First-principles data

C23H38N2O in C2 / r²SCAN+rVV10 / mean C Bader volume 7.8 Å3 / mean H Bader volume 6.8 Å3 / mean O Bader volume 18.8 Å3 / mean N Bader volume 11.2 Å3
BaTi(PO4)2 in P-3m1 / r²SCAN / mean Ba Bader volume 24.4 Å3 / mean Ti Bader volume 6.7 Å3 / mean P Bader volume 2.8 Å3 / mean O Bader volume 16.0 Å3
MnAuInTe3 in Cmcm / r²SCAN+rVV10 / mean Mn Bader volume 13.3 Å3 / mean Au Bader volume 25.1 Å3 / mean In Bader volume 21.2 Å3 / mean Te Bader volume 32.9 Å3
Na3ScF7 in Cm / r²SCAN / mean Na Bader volume 8.2 Å3 / mean Sc Bader volume 8.1 Å3 / mean F Bader volume 15.4 Å3
NaAlSeS in Cc / r²SCAN / mean Na Bader volume 10.5 Å3 / mean Al Bader volume 5.7 Å3 / mean Se Bader volume 42.9 Å3 / mean S Bader volume 38.0 Å3
MgNpS3 in P21/m / r²SCAN / mean Mg Bader volume 5.7 Å3 / mean Np Bader volume 18.6 Å3 / mean S Bader volume 26.9 Å3
Dy2Fe14Al3 in R-3m / r²SCAN / mean Dy Bader volume 16.1 Å3 / mean Fe Bader volume 15.2 Å3 / mean Al Bader volume 7.7 Å3
Mg3AgAu6 in P21/m / r²SCAN / mean Mg Bader volume 5.7 Å3 / mean Ag Bader volume 16.8 Å3 / mean Au Bader volume 23.4 Å3
La4RuAl in C2/c / r²SCAN / mean La Bader volume 29.3 Å3 / mean Ru Bader volume 26.3 Å3 / mean Al Bader volume 38.2 Å3
Y2Ir3Ge5 in Cmc21 / r²SCAN / mean Y Bader volume 14.2 Å3 / mean Ir Bader volume 22.2 Å3 / mean Ge Bader volume 16.3 Å3
Cs3Pb4F12 in Im-3m / r²SCAN / mean Cs Bader volume 35.4 Å3 / mean Pb Bader volume 20.4 Å3 / mean F Bader volume 17.2 Å3
Th4Si2AsSe in I4/mmm / r²SCAN+rVV10 / mean Th Bader volume 24.2 Å3 / mean Si Bader volume 30.5 Å3 / mean As Bader volume 29.8 Å3 / mean Se Bader volume 28.4 Å3